Computed values

With PBEsol+DMFT, we obtain for Nb2Se10Zr3 in C2/m, monoclinic a coefficient of the T-linear term in the electronic heat capacity of 12.82 mJ/(mol K²).
Calculations on the (001) surface of Co2Ge in P4/nmm, tetragonal (thickness t = 17.5 Å) with PBEsol+DMFT yield a coefficient of the T-linear term in the electronic heat capacity of 32.37 mJ/(mol K²).
Calculations on CdNi5 in Cmmm with PBEsol+DMFT yield a coefficient of the T-linear term in the electronic heat capacity of 82.56 mJ/(mol K²).
Calculations on Pd3Sn in Fm-3m, cubic (with the lattice vectors of Cu3Sn) with PBEsol+DMFT yield a coefficient of the T-linear term in the electronic heat capacity of 3.008 mJ/(mol K²).
With PBEsol+DMFT, we obtain for La3LuCo4Sn2 in Amm2 (at 4.5 GPa) a coefficient of the T-linear term in the electronic heat capacity of 31.04 mJ/(mol K²).
With PBEsol+DMFT, we obtain for In3Pd2PtZr3 in P-62m, hexagonal a coefficient of the T-linear term in the electronic heat capacity of 8.568 mJ/(mol K²).
Calculations on RuW in Pmma, orthorhombic with PBEsol+DMFT yield a coefficient of the T-linear term in the electronic heat capacity of 4.946 mJ/(mol K²).
With PBEsol+DMFT, we obtain for Y2NiZn in P4/mmm a coefficient of the T-linear term in the electronic heat capacity of 5.960 mJ/(mol K²).
Calculations on IrNiW2 in Pmmm, orthorhombic with PBEsol+DMFT yield a coefficient of the T-linear term in the electronic heat capacity of 7.048 mJ/(mol K²).
Calculations on Ga2NbTa2 in P4/mbm, tetragonal with PBEsol+DMFT yield a coefficient of the T-linear term in the electronic heat capacity of 4.350 mJ/(mol K²).
Calculations on the (110) surface of N2VZr2 in C2/m, monoclinic (thickness t = 4.1 Å) with PBEsol+DMFT yield a coefficient of the T-linear term in the electronic heat capacity of 10.165 mJ/(mol K²).
As measured, unstrained Ti (P63/mmc) has a Sommerfeld coefficient of 3.35 mJ/(mol K²) (normal state, low-temperature heat capacity). With PBEsol+DMFT, we obtain for alpha-Ti in P63/mmc (+1% biaxial strain in the (10-10) plane) a coefficient of the T-linear term in the electronic heat capacity of 2.702 mJ/(mol K²).
With PBEsol+DMFT, we obtain for BNi2 in P6_3/mmc, hexagonal a coefficient of the T-linear term in the electronic heat capacity of 5.127 mJ/(mol K²).
Calculations on Cr4N in Cmmm with PBEsol+DMFT yield a coefficient of the T-linear term in the electronic heat capacity of 20.690 mJ/(mol K²).
With PBEsol+DMFT, we obtain for InMnNb2 in P4/mmm, tetragonal ((001) biaxial strain, ε∥ = -1.5%, ε⊥ = 0) a coefficient of the T-linear term in the electronic heat capacity of 9.920 mJ/(mol K²).
Calculations on Cu3FeN6Si6 in P-31m, trigonal with PBEsol+DMFT yield a coefficient of the T-linear term in the electronic heat capacity of 36.08 mJ/(mol K²).
Calculations on Fe9Se4S4 in I4/mmm with PBEsol+DMFT yield a coefficient of the T-linear term in the electronic heat capacity of 236.5 mJ/(mol K²).
Calculations on the (110) surface of BiInNi in F-43m, cubic (thickness t = 4.5 Å) with PBEsol+DMFT yield a coefficient of the T-linear term in the electronic heat capacity of 3.600 mJ/(mol K²).
Calculations on Ga3Mn2 in P-3m1, trigonal ((0001) plane strained biaxially by -3.6%) with PBEsol+DMFT yield a coefficient of the T-linear term in the electronic heat capacity of 83.55 mJ/(mol K²).
With PBEsol+DMFT, we obtain for Al5CoNbRu5 in I-4m2, tetragonal a coefficient of the T-linear term in the electronic heat capacity of 17.20 mJ/(mol K²).
With PBEsol+DMFT, we obtain for BaCu3O5Sr in Amm2, orthorhombic a coefficient of the T-linear term in the electronic heat capacity of 11.13 mJ/(mol K²).
Calculations on CoGe2Sr in R-3m, rhombohedral with PBEsol+DMFT yield a coefficient of the T-linear term in the electronic heat capacity of 10.640 mJ/(mol K²).
With PBEsol+DMFT, we obtain for O5Sr2Ti2 in Pmmm, orthorhombic (with the lattice vectors of Ba2Ti2O5) a coefficient of the T-linear term in the electronic heat capacity of 22.284 mJ/(mol K²).
Calculations on Ir2Ni in P-3m1, trigonal (+1% uniaxial deformation along [11-20]) with PBEsol+DMFT yield a coefficient of the T-linear term in the electronic heat capacity of 10.701 mJ/(mol K²).